DFT results

Formula; Space group; Method; Result
Ca2FeTaO6; P21/m, No. 11; PBE+U; cell volume V (Z = 2) 240.8 Å³
LaMg2NiIn2; Cmcm; DFT-r2SCAN; cell volume V (Z = 4) 551.5 Å³
Al2S3; Cmc21, No. 36; PET-OMat-S+D3(BJ) (machine-learned potential); "cell volume V 384.8 Å³; number of formula units Z 4"
LaVP2; Pcca, No. 54; r2SCAN+rVV10; "cell volume V 983.5 Å³; number of atoms in the cell 48"
CdHg2Zn3Se6; Cm; SevenNet-l3i5+D3(BJ) (machine-learned potential); cell volume V (24 atoms) 622.0 Å³
Ca2Ir2Ga3Sn; Cm, No. 8; DFT-r2SCAN; "cell volume V 320.5 Å³; number of formula units Z 2"
Mg3Pt2Au; P4/mmm, No. 123; PET-OMAD-S (machine-learned potential); "cell volume V 95.58 Å³; number of atoms in the cell 6"
Ni2SiTe4; C2/m, No. 12; r2SCAN+rVV10; "cell volume V 318.8 Å³; number of atoms in the cell 14"
Ag2Au3Zn6; Cmmm, No. 65; DFT-r2SCAN; cell volume V (22 atoms) 356.0 Å³
Hf5ZrC3O2; P1, No. 1; DFT-PBEsol; "cell volume V 143.2 Å³; number of atoms in the cell 11"
Rb2H2Te; C2/c, No. 15; PET-OMat-S (machine-learned potential); "cell volume V (Z = 4) 638.9 Å³; volume per atom 31.94 Å³"
W3Te5S; Cm; r2SCAN+rVV10; cell volume V (18 atoms) 446.9 Å³
HfZrTi2S8; P2/m; PBE+D3(BJ); cell volume V (12 atoms) 238.5 Å³
AgAlTi2O6; C2/m, No. 12; DFT-r2SCAN; "cell volume V 870.4 Å³; number of atoms in the cell 80"
AgSeO3; C2/m, No. 12; DFT (LDA); "cell volume V 281.7 Å³; number of formula units Z 4"
diamond cubic Sn; -; DFT-PBEsol; cell volume V (8 atoms) 279.3 Å³
In3GaP4; Cmmm, No. 65; DFT-r2SCAN; "cell volume V 316.4 Å³; number of atoms in the cell 16"
Gd3ScN; Pm-3m, No. 221; DFT-r2SCAN; "cell volume V 123.3 Å³; number of atoms in the cell 5"
ScPd5Ga; P4/mmm, No. 123; DFT-r2SCAN; "cell volume V 112.0 Å³; number of formula units Z 1; volume per atom 16.00 Å³"
LaPtInGa2; P4/nmm, No. 129; DFT-r2SCAN; "cell volume V 215.6 Å³; number of atoms in the cell 10"
EuRh2P2; I4/mmm, No. 139; DFT-r2SCAN; "cell volume V 159.7 Å³; number of formula units Z 2; volume per atom 15.97 Å³"
Co2Pt2Ni3; Cmmm, No. 65; MACE-MPA-0 (machine-learned potential); "cell volume V 175.7 Å³; number of atoms in the cell 14"
SrZnRhSn2; P4/nmm, No. 129; DFT-r2SCAN; cell volume V (10 atoms) 233.0 Å³
NaBa4Sb3O12; Im-3m; B3LYP; cell volume V (40 atoms) 589.6 Å³
AcSnN; C2/m, No. 12; r2SCAN+rVV10; cell volume V (12 atoms) 293.3 Å³
Mn2TaN3; Cmc21, No. 36; DFT-r2SCAN; cell volume V (24 atoms) 311.8 Å³
CaSiAs2; I-42d, No. 122; r2SCANh; "cell volume V 385.8 Å³; number of formula units Z 4"
MgPtAs2; R3m; PW91; cell volume V (hexagonal axes, 12 atoms) 299.8 Å³
Eu3Cu3Bi4; I-43d, No. 220; PBE+U; cell volume V (Z = 4) 1073 Å³
LuNiBC; P4/nmm, No. 129; r2SCAN+rVV10; "cell volume V 90.00 Å³; number of formula units Z 2"
Ba2Cu2ZnSe4; Fddd, No. 70; r2SCAN+rVV10; cell volume V (Z = 8) 1938 Å³
TaV2Ge2; P4/mbm, No. 127; LAK; cell volume V (Z = 2) 152.6 Å³